DFT results

r2SCAN+rVV10 gives Li3TaSeS3 (space group R3m) an unsigned quadrupole coupling constant (QCC) of Ta of 167 MHz, a Ta NQR frequency ν_NQR (highest line) of 35.8 MHz, an electric field gradient Vzz at Se of -2.66 ×10²¹ V/m², an EFG asymmetry (Se) of 0.00, an electric field gradient Vzz at S of -1.65 ×10²¹ V/m² and an EFG asymmetry (S) of 0.04.

DFT (r2SCAN) gives HfPd₂Cu (space group P4/mmm, no. 123) a mean imaginary part of the interband dielectric function from 800 to 2500 nm of 17.

DFT (r2SCAN) predicts that LiCrGe2O6 (space group P21/c) has a shear modulus of a randomly oriented polycrystal of 63.7 GPa, an isotropic modulus of elasticity E of 160 GPa, a polycrystalline Poisson's ratio ν of 0.252, an elastic constant C11 of 205 GPa, an elastic constant C12 of 84.8 GPa and an elastic constant C13 of 66.0 GPa.

DFT (r2SCAN) gives ordered MnCoPdGa₀.₅Al₀.₅ (space group P4̄m2, no. 115) a Drude plasma frequency of 5.68 eV, an rms Fermi velocity ⟨v_F²⟩^(1/2) of 8.16 ×10⁵ m/s, a resistivity–mean free path product (ρλ) of 13.4 ×10⁻¹⁶ Ω m², a min. plasma freq. of 5.67 eV, a maximum Drude plasma frequency of 5.69 eV and a ρλ product along the best axis of 13.3 ×10⁻¹⁶ Ω m².

DFT (r2SCAN) gives Hf₂Ru₅SiB₂ (space group P4/mbm, no. 127) a maximum ρλ over the transport axes of 35.3 ×10⁻¹⁶ Ω m².

DFT (r2SCAN) predicts that 193Ir Mössbauer spectroscopy of HfTiIr (space group Imma, no. 74) has an iridium isomer shift referenced to metallic iridium of 1.61 mm/s.

r2SCAN+U predicts that the (001) face of gillespite-type CaCrSi₄O₁₀ (terminated by half a plane of Ca, with CrO₄ beneath) has an unoccupied surface-state position below the conduction band edge of 0.20 eV and a scalar surface stress ½ Tr f (positive if tensile) of -1.6 N/m.

hybrid DFT (HSE06) predicts that Co on Y's site in amorphous Y2O3 (remark: this method failed its lab check; a learned potential made the glass) has a site-to-site spread (1σ) of the (+1/0) transition level above the valence band maximum of 0.23 eV, a site-to-site spread (1σ) of the (0/-1) transition level above the valence band maximum of 0.26 eV and a site-to-site spread (1σ) of the (-1/-2) transition level above the valence band maximum of 0.32 eV.